ZnIn$_{2}$SnN$_{4}$ in #31 | hybrid DFT (HSE06) | computed least direct gap: 0.99 eV | computed band gap with spin-orbit coupling: 0.99 eV
Ca$_{4}$Mg$_{3}$H$_{14}$ in #189, neutral antisite calcium on the magnesium sublattice, 63-atom cell, from the pure elements | DFT (r2SCAN) (remark: doubtful: it includes the strain energy of another functional's geometry) | formation energy: -0.16 eV
LuNiB$_{4}$ in #55 | DFT (r2SCAN) | resistivity times mean free path along worst axis: 35.4 ×10⁻¹⁶ Ω m²
Gd$_{7}$Pt$_{2}$Te$_{2}$ in #44 | DFT (r2SCAN) | shear modulus: 26 GPa | Young's modulus: 70 GPa